Na3PSe4 (Pmn2_1) | PET-OMat-S (machine-learned potential) | unit cell volume (Z = 2): 495.7 Å³ | volume per atom: 30.98 Å³
Zr3Nb3C (Fd-3m) | r2SCAN | unit cell volume: 2044 Å³ | number of formula units Z: 16